{"compound": "CuAuBi", "space_group": "P-3m1", "method": "r²SCAN+rVV10", "exfoliation energy normalised by in-plane area [meV/Å²]": 62.3, "per-atom exfoliation energy [meV atom⁻¹]": 150, "monolayer density of states at the Fermi level [per eV per atom]": 0.40, "monolayer work function [eV]": 3.92, "monolayer thickness between outermost atomic centers [Å]": 5.54}
{"compound": "Ni5SnSe2", "space_group": "I4/mmm", "method": "r²SCAN+rVV10", "exfoliation energy normalised by in-plane area [meV/Å²]": 29.6, "per-atom exfoliation energy [meV atom⁻¹]": 50, "monolayer density of states at the Fermi level [per eV per atom]": 0.41, "monolayer work function [eV]": 4.87, "monolayer thickness between outermost atomic centers [Å]": 6.53}
{"compound": "Ba-Ni-Pt compound Ba2NiPt", "space_group": "R3m, no. 160", "method": "r²SCAN+rVV10", "exfoliation energy normalised by in-plane area [meV/Å²]": 37.5, "per-atom exfoliation energy [meV atom⁻¹]": 153, "monolayer density of states at the Fermi level [per eV per atom]": 0.67, "monolayer work function [eV]": 2.71, "single-layer total magnetization [μB per formula unit]": 1.28}
{"compound": "BiSbOS2", "space_group": "P4/nmm, no. 129", "method": "r²SCAN+D4", "exfoliation energy normalised by in-plane area [meV/Å²]": 27.6, "exfoliation energy E_exf (dispersion term omitted) [meV/Å²]": 13.3}
{"compound": "titanium niobium chloride Ti2NbCl3", "space_group": "C2/m, no. 12", "method": "r²SCAN+D4", "exfoliation energy normalised by in-plane area [meV/Å²]": 12.9, "exfoliation energy E_exf (dispersion term omitted) [meV/Å²]": 3.1}
{"compound": "In4Bi3Te", "space_group": "P4mm", "method": "r²SCAN+rVV10", "exfoliation energy normalised by in-plane area [meV/Å²]": 28.9, "exfoliation energy E_exf (dispersion term omitted) [meV/Å²]": 13.1}
{"compound": "MnRhTe4", "space_group": "P2/m", "method": "r²SCAN+rVV10", "exfoliation energy normalised by in-plane area [meV/Å²]": 28.9, "per-atom exfoliation energy [meV atom⁻¹]": 131, "exfoliation energy E_exf with the layer frozen at its bulk geometry [meV/Å²]": 38.3, "monolayer density of states at the Fermi level [per eV per atom]": 0.34, "monolayer work function [eV]": 5.06}
{"compound": "TiV3Te8", "space_group": "R-3m", "method": "r²SCAN+rVV10", "exfoliation energy normalised by in-plane area [meV/Å²]": 20.9, "per-atom exfoliation energy [meV atom⁻¹]": 81, "exfoliation energy from a more stable stacking [meV/Å²]": 22.0, "monolayer density of states at the Fermi level [per eV per atom]": 0.31, "monolayer work function [eV]": 5.07}
{"compound": "MnBrF", "space_group": "P21/m, no. 11", "method": "r²SCAN+U+rVV10", "exfoliation energy normalised by in-plane area [meV/Å²]": 12.9, "per-atom exfoliation energy [meV atom⁻¹]": 46, "exfoliation energy from a more stable stacking [meV/Å²]": 13.5, "IE (monolayer) [eV]": 6.77}
{"compound": "titanium ditelluride (TiTe2)", "space_group": "P63mc, no. 186", "method": "r²SCAN+rVV10", "exfoliation energy normalised by in-plane area [meV/Å²]": 20.8, "per-atom exfoliation energy [meV atom⁻¹]": 86, "monolayer density of states at the Fermi level [per eV per atom]": 0.44, "monolayer work function [eV]": 4.95, "monolayer thickness between outermost atomic centers [Å]": 3.43}
{"compound": "PtTe", "space_group": "R-3m", "method": "r²SCAN+rVV10", "exfoliation energy normalised by in-plane area [meV/Å²]": 41.3}
{"compound": "TlCu(SO4)(OH)", "space_group": "P21/m, no. 11", "method": "r²SCAN+U+rVV10", "exfoliation energy normalised by in-plane area [meV/Å²]": 25.8}
{"compound": "gallium iridium telluride GaIrTe4", "space_group": "P2/m, no. 10", "method": "r²SCAN+D4", "exfoliation energy normalised by in-plane area [meV/Å²]": 35.3, "exfoliation energy E_exf (dispersion term omitted) [meV/Å²]": 19.4}
{"compound": "GeSbSe", "space_group": "C2/m, no. 12", "method": "r²SCAN+rVV10", "exfoliation energy normalised by in-plane area [meV/Å²]": 23.0, "per-atom exfoliation energy [meV atom⁻¹]": 112, "IE (monolayer) [eV]": 4.75}
{"compound": "V2Te3Se", "space_group": "Pm, no. 6", "method": "r²SCAN+rVV10", "exfoliation energy normalised by in-plane area [meV/Å²]": 23.7, "per-atom exfoliation energy [meV atom⁻¹]": 92, "monolayer density of states at the Fermi level [per eV per atom]": 0.34, "vacuum potential jump across the isolated layer [eV]": 0.33, "single-layer total magnetization [μB per formula unit]": 2.8}
{"compound": "manganese hafnium selenide MnHfSe4", "space_group": "P2/m, no. 10", "method": "r²SCAN+rVV10", "exfoliation energy normalised by in-plane area [meV/Å²]": 19.9, "per-atom exfoliation energy [meV atom⁻¹]": 76, "monolayer work function [eV]": 5.47, "monolayer thickness between outermost atomic centers [Å]": 3.10, "repeat distance per layer in the bulk [Å]": 6.07}
{"compound": "titanium tantalum selenide TiTaSe4", "space_group": "P2/m, no. 10", "method": "r²SCAN+D4", "exfoliation energy normalised by in-plane area [meV/Å²]": 18.0, "exfoliation energy E_exf (dispersion term omitted) [meV/Å²]": 5.76}
{"compound": "zirconium bismuth phosphide Zr3Bi2P2", "space_group": "R-3m, no. 166", "method": "r²SCAN+D4", "exfoliation energy normalised by in-plane area [meV/Å²]": 19.9, "exfoliation energy E_exf (dispersion term omitted) [meV/Å²]": 8.3}
{"compound": "ScAt3", "space_group": "C2/m, no. 12", "method": "r²SCAN+rVV10", "exfoliation energy normalised by in-plane area [meV/Å²]": 13.3, "per-atom exfoliation energy [meV atom⁻¹]": 78, "exfoliation energy from a more stable stacking [meV/Å²]": 13.9}
{"compound": "Co2TaSbO6", "space_group": "P-3, no. 147", "method": "r²SCAN+U+rVV10", "exfoliation energy normalised by in-plane area [meV/Å²]": 18.1}
{"compound": "barium rhodium fluoride BaRh2F12", "space_group": "P-1, no. 2", "method": "r²SCAN+rVV10", "exfoliation energy normalised by in-plane area [meV/Å²]": 17.6, "per-atom exfoliation energy [meV atom⁻¹]": 28, "IE (monolayer) [eV]": 8.86, "depth of the monolayer conduction band minimum below the vacuum level [eV]": 8.49}
{"compound": "sodium hydroxide (NaOH)", "space_group": "Cmcm, no. 63", "method": "r²SCAN+rVV10", "exfoliation energy normalised by in-plane area [meV/Å²]": 19.4, "per-atom exfoliation energy [meV atom⁻¹]": 36, "IE (monolayer) [eV]": 4.36, "depth of the monolayer conduction band minimum below the vacuum level [eV]": 0.94, "monolayer thickness between outermost atomic centers [Å]": 4.52}
{"compound": "silver niobium sulfide AgNbS3", "space_group": "P-1, no. 2", "method": "r²SCAN+rVV10", "exfoliation energy normalised by in-plane area [meV/Å²]": 25.6, "per-atom exfoliation energy [meV atom⁻¹]": 58, "IE (monolayer) [eV]": 5.91, "depth of the monolayer conduction band minimum below the vacuum level [eV]": 5.68}
{"compound": "In(TeO3)F", "space_group": "P21/c", "method": "r²SCAN+rVV10", "exfoliation energy normalised by in-plane area [meV/Å²]": 24.9, "per-atom exfoliation energy [meV atom⁻¹]": 44, "IE (monolayer) [eV]": 6.97}